Calculated properties

Formula  Symmetry  Case  Method  Remark  Result  experiment
BiAgK2  Cmcm, no. 63  electrons  HSE06+SOC  -  thermopower at 900 K for a doping level of 1e+18 cm⁻³ -462 μV K⁻¹; thermopower at 900 K for a doping level of 1e+19 cm⁻³ -278 μV K⁻¹; thermopower at 900 K for a doping level of 1e+20 cm⁻³ -154 μV K⁻¹  -
GaIrSc2  P4/mmm, no. 123  -  r2SCAN  -  N(EF) 0.54 per eV per atom  -
C16H16BrF3O2  P2_1, no. 4  -  r²SCAN+rVV10  -  formation energy from the elements -0.3 eV per atom  -
MoTaO5  C2/c, no. 15  -  r²SCAN+U  -  absolute difference between majority- and minority-spin VBM energies 0.60 eV; energy separation between the spin-up and spin-down conduction band minima 0.50 eV  -
Ca3P4O13  C2/c, no. 15  -  r2SCAN  -  elastic stiffness C44 31.8 GPa; elastic stiffness C55 39.8 GPa; elastic stiffness C66 44.8 GPa; elastic stiffness C15 3.4 GPa; elastic stiffness C25 -8.2 GPa; elastic stiffness C35 -1.1 GPa  -
RuP4 (ruthenium tetraphosphide)  C222_1, no. 20  -  HSE06  -  theoretical direct band gap 1.940 eV  RuP4 (r, CdP4 type, P21/c): band gap 0.38 eV (powder, 300 to 500 K, thermal gap, twice the resistivity activation energy, resistivity vs temperature)
a-In-Sn-Ge-O (cation ratio In:Sn:Ge = 59:24:17)  -  -  r²SCAN with HSE06's shift  a learned potential made the glass  index of refraction (n) for 633 nm light 2.078  -
SnRb2BrCl5  I4mm, no. 107  -  PET-OMat-S+D3(BJ) (machine-learned potential)  -  formation energy from the elements -1.8 eV per atom  -
wurtzite BAs  P63mc  -  r2SCAN  -  static dielectric constant ε0 9  -
WTiS2Se2  P-3m1, no. 164  +1% biaxial strain in the (0001) plane, other dimensions held  OFR2  -  density of states within about 0.4 eV of the Fermi energy 0.271 states/eV per atom  -
LiO2 (lithium superoxide)  Pbca, no. 61  -  r²SCAN shifted to the HSE06 gap  -  refractive index at 589 nm for light polarized along a 2.00; refractive index along the b axis at 589 nm 1.95; refractive index nc at 589 nm 1.69  -
Ti2ZrScSb2  I4mm, no. 107  -  r2SCAN  -  elastic stiffness C11 147 GPa; elastic stiffness C12 87.4 GPa; elastic stiffness C13 73.2 GPa; elastic stiffness C33 201 GPa; elastic stiffness C44 52.4 GPa; elastic stiffness C66 110 GPa  -
MgCuF5  P2_1/c, no. 14  -  r2SCAN  -  effective mass of electrons 8.00 m0  -
Tl3(SeO4)F  P-43m  -  r2SCAN  -  Tl 6s electron count per atom (filled states) 1.8; occupied Tl 6s band center relative to the valence band maximum -2.66 eV; Tl 6p electron count per atom (filled states) 0.5; occupied Tl 6p band center relative to the valence band maximum -3.13 eV; Se 4p electron count per atom (filled states) 1.4; occupied Se 4p band center relative to the valence band maximum -5.81 eV  -
chalcopyrite Ga0.5Al0.5As  I-42d, no. 122  -  r2SCAN  -  volume per atom 23 Å³ per atom  -
RhSb2 (rhodium diantimonide)  P2_1/c, no. 14  electrons  HSE06+SOC  -  thermopower at 300 K for a doping level of 1e+18 cm⁻³ -168 μV K⁻¹; thermopower at 300 K for a doping level of 1e+19 cm⁻³ -251 μV K⁻¹; thermopower at 300 K for a doping level of 1e+20 cm⁻³ -142 μV K⁻¹; thermopower at 300 K for a doping level of 1e+21 cm⁻³ -65 μV K⁻¹  -
CoBaN3  C2/m, no. 12  -  HSE06  -  theoretical minimum direct band gap 2.02 eV  -
BiAg7Se6  R3, no. 146  -  r2SCAN  elastically unstable  elastic stiffness C11 60.6 GPa; elastic stiffness C12 52.9 GPa; elastic stiffness C13 33.9 GPa; elastic stiffness C33 49.6 GPa; elastic stiffness C44 -2.3 GPa; elastic stiffness C14 9.0 GPa  -
HfZn2 on AlGaN2(000-1)  -  -  r²SCAN with HSE06 band edges  this method failed its lab check  Ec − EF at the interface 1.21 eV; EF − Ev at the interface 2.97 eV  -
Fm-3m MgO(100) on I4/mcm KN3(001)  -  -  r²SCAN+rVV10  -  ideal work of separation (W_sep) 0.297 J m⁻²; shortest nearest-neighbour distance across the interface 2.66 Å; interface dipole Δ 0.250 eV  -
Ac2GeF8  C2, no. 5  -  r2SCAN  -  conduction-band effective mass at 22° from the normal to the (001) plane 2.0 m0; electron effective mass along [010] 2.3 m0; electron mass 5° off the [10−1] direction 3.0 m0  -
La3Ga  Pm-3m  -  r2SCAN  metallic, and in good metals electrons carry most of the heat  B/G 2.45; longitudinal sound velocity vL 3.08 km/s; transverse acoustic velocity 1.58 km/s; Debye velocity 1.77 km/s; θ_Debye 170 K; lower limit of lattice thermal conductivity 0.36 W m⁻¹ K⁻¹  -
cubic BaTe(100) on an orthorhombic Si2CN4(100) substrate  -  -  r²SCAN+rVV10  -  ideal work of separation (W_sep) 0.533 J m⁻²; shortest nearest-neighbour distance across the interface 2.63 Å; interface dipole Δ -1.04 eV  -
Al2Te5  C2/m, no. 12  -  r²SCAN+SOC  The undoped crystal's own electrons and holes change the coefficient by 10 μV/K or more up to 10¹⁸ per cm³ at 900 K, and the second set's often at heavier doping and lower temperature too. Those values hang on the gap, and on giving electrons and holes the same relaxation time. r2SCAN usually makes a gap too narrow. HSE06 gives these bands a gap of 1.38 eV  undoped thermopower S at 600 K with relaxation time inversely proportional to the DOS -722 μV K⁻¹; undoped thermopower S at 900 K with relaxation time inversely proportional to the DOS -490 μV K⁻¹  -